Calculated properties

We ran GGA-PBEsol on Ta$_{2}$NbSn$_{3}$Se$_{6}$ (space group P$\bar{6}$2m) and found that its DOS within ~0.4 eV of E$_{F}$ is 0.415 states/eV per atom and its highest phonon frequency at q = 0 for the cell used in the calculation is 306.1 cm⁻¹.